L12 Ni3Ge / MACE-MPA-0 (machine-learned potential) / unit cell volume 45.74 Å³ / number of atoms in the cell 4 / volume per atom 11.43 Å³